[r2SCAN+rVV10] FeAu (P4/mmm, no. 123): magnetic moment = 3.09 μB/formula unit
[r2SCAN meta-GGA] Ca2Cu5N3 (Pmm2, no. 25): magnetic moment per formula unit = 0.08 μB